At the r2SCAN+rVV10 level, Li6Ag4Cd2In7AsS20 (I-4) shows a magnetic moment per formula unit of 0.00 μB.
According to HSE06+D3, kesterite-type ZnCu2SiTe4 has a M_tot per f.u. of 0.00 Bohr magnetons.
According to r2SCAN, VBa2O4 (P21/c) (remark: the magnetic order is undecided) has a net magnetisation of 1.00 μB per formula unit.
At the PBEsol level, nickel gallium sulfide (I-4) (remark: another spin order may be lower) shows a total magnetic moment of 1.98 μB per formula unit.
At the PBE+U level, Ni2Hg2OF6 (Fd-3m) shows a total spin moment per formula unit of 0.00 μB.
According to r2SCAN, La2C2Cl (P3121) has a net magnetic moment of 0.00 μB per formula unit.
At the PBEsol level, AuFeMn2O6 (R3) (remark: another spin order may be lower) shows a magnetic moment of 1.0 μB/formula unit.
At the r2SCAN level, Pb2Zr (P6222) shows a magnetic moment of 0.00 μB per formula unit.
At the r2SCAN level, Mo2CrIr5 (Amm2) shows a total magnetic moment of 0.00 μB/formula unit.
At the r2SCAN level, nickel germanate (Fd-3m) shows a net moment per formula unit of 0.00 μB.
According to r2SCAN, ScY2O3Br3 (C2/m) has a M_tot per f.u. of 0.00 Bohr magnetons.
At the PBEsol+SOC level, NiZnMg2O4 (Pm) (remark: another spin order may be lower) shows a total magnetic moment of 2.00 μB per formula unit.
According to PBE+U, ZnNi2KF7 (Imma) has a magnetic moment of 0.00 μB per formula unit.
According to r2SCAN, BeCuNb4 (P4/mcc) has a total spin moment of 0.00 μB/formula unit.
According to r2SCAN+D4, HfTeSe (P3m1) has a magnetic moment of 0.00 μB/formula unit.
At the r2SCAN+rVV10 level, VSb2I2 (P-3m1) shows a net magnetic moment of 0.00 μB/formula unit.
At the r2SCAN level, Ni3Fe (Pmmn) shows a net moment of 5.00 μB/formula unit.
According to HSE06, MgTl2O4 (P4122) has a net magnetic moment of 0.00 μB/formula unit.
According to PBEsol, Co3Ir3WTa (Amm2) has a net magnetisation of 0.00 μB per formula unit.
At the PBEsol level, HgEu (Pm-3m) (remark: other calculations of this phase find no net moment) shows a net magnetisation of 6.99 μB per formula unit.
At the PBE+U level, CrSbO4 (I41md) shows a magnetic moment of 0.00 μB/formula unit.
According to r2SCAN, Hf4AgC2S4 (P2/m) has a net magnetic moment of 0.00 μB per formula unit.
According to r2SCAN+rVV10, potassium scandium molybdate (P-3m1) has a total magnetic moment of 0.00 μB/formula unit.
According to r2SCAN, Zr16Co2As17 (R-3m) has a net magnetisation of 0.00 μB per formula unit.
According to r2SCAN, Li2HPO4 (Pmn21) has a total spin moment of 0.00 μB per formula unit.
According to PBEsol, Tl4Ho5 (P63/mcm) (remark: 4f moments left out) has a M_tot per f.u. of 0.00 Bohr magnetons.
According to r2SCAN+U, NiLiRb2F6 (C2/m) (remark: the magnetic order is undecided) has a magnetic moment of 1.0 μB per formula unit.
At the r2SCAN+rVV10 level, Cu2PtP2 (P1) shows a total spin moment of 0.00 μB/formula unit.
At the r2SCAN+rVV10 level, CuNiFeKrS4 (P-1) (remark: the magnetic order is undecided) shows a net magnetisation of 0.54 μB per formula unit.
At the PBEsol+SOC level, OsCoBa2O6 (I4/mmm) (remark: not the ground state) shows a total magnetic moment of 3.71 μB per formula unit.
At the r2SCAN level, CrGeO2 (R-3m) shows a magnetic moment per formula unit of 0.00 μB.
According to HSE06, nickel phosphorus triselenide (C2/m) (remark: not the ground state) has a net magnetisation of 2.0 μB per formula unit.